compound & symmetry & system & functional & remark & result \\
\hline
HfTi2Ni2Pd2As4 & Pm & - & r2SCAN + spin-orbit coupling & The undoped crystal's own electrons and holes change the coefficient by 10 μV/K or more up to 10²⁰ per cm³ at 300 K, up to 10²¹ at 600 K and up to 10²¹ at 900 K, and the second set's often at heavier doping and lower temperature too. Those values, of which some even have their sign reversed, hang on the overlap, and on giving electrons and holes the same relaxation time. r2SCAN can close a real gap. HSE06 gives these bands no gap & Seebeck coefficient at zero doping and 300 K with 1/τ(E) ∝ DOS(E) 15 μV K⁻¹; Seebeck coefficient at zero doping and 600 K with 1/τ(E) ∝ DOS(E) 35 μV K⁻¹; Seebeck coefficient at zero doping and 900 K with 1/τ(E) ∝ DOS(E) 47 μV K⁻¹ \\
tetragonal SnZn$_{3}$Au$_{4}$Ca$_{2}$ & P$\bar{4}$m2, tetragonal & - & DFT (r2SCAN) & - & cell volume per atom 20.9 Å³/atom \\
Na5RhO4 & C2/m & - & DFT (r2SCAN) & - & T$_{MF}$ 16 K; Curie–Weiss θ -18 K \\
rhombohedral Mn$_{2}$MgCs$_{3}$Cl$_{9}$ & R3m, rhombohedral & - & r2SCAN+U+rVV10 & - & theoretical E$_{gap}$ 4.49 eV \\
La–Al–O glass (20 at.% La, 20 at.% Al and 60 at.% O) & - & Sb$_{\mathrm{Al}}$, site-averaged & hybrid DFT (HSE06) & this method failed its lab check; a learned potential made the glass & charge-state transition level (0/+2) referenced to the VBM 2.40 eV; charge-state transition level (0/+2) under the CBM 2.87 eV \\
Cd2UTcO8 & Cmmm & - & DFT (r2SCAN) & - & NN Tc–O separation 1.80 Å; NN U–O separation 1.95 Å; NN Cd–O separation 2.27 Å \\
trigonal Ba$_{3}$Sb$_{2}$ & P$\bar{3}$m1, trigonal & - & r2SCAN+rVV10 & - & energy spacing of the two uppermost valence bands 0.94 eV \\
tetragonal TiHoGe & P4/nmm, tetragonal & - & DFT (r2SCAN) & - & E$_{form}$ -0.82 eV/atom \\
rhombohedral Ca$_{2}$LiIO$_{6}$ & R$\bar{3}$, rhombohedral & - & r2SCAN shifted to the HSE06 gap & - & long-wavelength index of refraction 1.83; ion-clamped dielectric constant 3.35; RI at 589 nm 1.86; long-wavelength Δn 0.011; birefringence at 589 nm 0.011; V$_{d}$ 49 \\
orthorhombic Na$_{2}$SiSe$_{3}$ & Cmc2$_{1}$, orthorhombic & - & AMSET without the carriers' screening of phonons (r2SCAN's bands fitted to HSE06's, with spin-orbit coupling) & - & relative contribution of polar optical phonons to electron scattering in the pure crystal at 600 K 97 %; AMSET n-type PF_best/PF_worst at 600 K and the optimal doping for the best axis 3.2; AMSET power factor at 600 K and optimal electron doping along the most favourable axis 5.4 μW/(cm K²); AMSET n-type conductivity at 600 K for n = 10¹⁹ cm⁻³ 10 S/cm; AMSET-calculated mobility at 600 K for an electron concentration of 10¹⁹ cm⁻³ 7 cm² V⁻¹ s⁻¹ \\
monoclinic Ba$_{2}$Ta$_{6}$O$_{21}$Te$_{2}$(111) & C2/m, monoclinic & outermost layer O, subsurface O, Te, O, Ba and O & DFT (r2SCAN) & - & outward displacement of the outermost O atoms relative to the slab centre -0.19 Å \\
Ba$_{3}$Tb$_{2}$IrO$_{9}$ & P$\bar{3}$m1, #164 & recoil-free γ-ray resonance absorption by iridium-193 & DFT (r2SCAN) & - & Ir isomer shift relative to Ir metal 0.98 mm/s \\
hexagonal Zr$_{6}$SiSb$_{2}$ & P$\bar{6}$2m, hexagonal & - & DFT (r2SCAN) & - & density 6.95 g/cm³; formation energy ΔE$_{cp}$ relative to the most competing phases -39 meV atom⁻¹; atomization energy per atom 5.69 eV/atom; N(E$_{F}$) 0.31 per eV per atom \\
rhombohedral TiSTe & R$\bar{3}$m, rhombohedral & - & MS-PBEl & - & electronic density of states near the Fermi level (within about 0.2 eV) 0.360 states/eV per atom \\
CaSeO4 & I41/a & Er on Ca's site, in equilibrium with the phases into which the crystal would decompose & r2SCAN with HSE06 band edges & further charges may be stable & defect formation energy with E$_{F}$ halfway between the VBM and CBM 0.51 eV \\
monoclinic Al$_{3}$Ga$_{4}$As$_{7}$ & C2, monoclinic & C2 ordering, 48% unlike pairs & HSE06@PBE & - & theoretical E$_{gap}$ 1.78 eV \\
orthorhombic Au$_{2}$Y$_{5}$Si$_{2}$ & Cmce, orthorhombic & - & DFT (r2SCAN) & - & theoretical E$_{gap}$ 0.00 eV \\
NiTa2O6 & P42/mnm & - & DFT-PBEsol & - & theoretical E$_{gap}$ 0.78 eV \\
tetragonal TaScO$_{4}$ & I$\bar{4}$m2, tetragonal & - & DFT (r2SCAN) & - & cell volume per atom 13.2 Å³/atom \\
monoclinic Mo$_{4}$Lu$_{2}$O$_{15}$ & P2$_{1}$/c, monoclinic & - & DFT (r2SCAN) & - & C44 43.0 GPa; C55 27.6 GPa; C66 37.0 GPa; C15 -11.8 GPa; C25 -7.0 GPa; C35 -5.0 GPa \\
monoclinic NdCe$_{2}$Rb$_{3}$Se$_{6}$ & C2/m, monoclinic & - & r2SCAN+rVV10 & - & total magnetic moment without the Nd 4f contribution 0.00 μB per formula unit \\
PbTe (100)/Cu$_{2}$CdSnTe$_{4}$ (001) junction & - & - & r2SCAN+rVV10 with HSE06 band edges & - & valence band offset E$_{v}$(film) − E$_{v}$(substrate) -0.0138 eV; conduction band offset E$_{c}$(film) − E$_{c}$(substrate) -0.141 eV \\
orthorhombic InPt$_{3}$O$_{6}$ & Cmmm, orthorhombic & - & DFT (r2SCAN) & - & E$_{form}$ -0.88 eV/atom \\
Ru2CuAl3 & Cmmm & - & DFT (r2SCAN) & - & density 7.33 g/cm³; formation energy ΔE$_{cp}$ relative to the most competing phases -8 meV atom⁻¹; atomization energy per atom 5.21 eV/atom; N(E$_{F}$) 0.32 per eV per atom \\